DFT results

Formula  Space group  Method  Mean bond length between the Rh site and its 12 nearest neighbours [angstrom]
Pt3AgRh4  P2/m, monoclinic  DFT-PBEsol  2.718